Calculated properties

compound; symmetry; theory; volume of the conventional unit cell [Å³]; number of atoms in the cell
AlGaInB2Sb5; Cm; PET-MAD-S 1.6 (machine-learned potential); 503.3; 20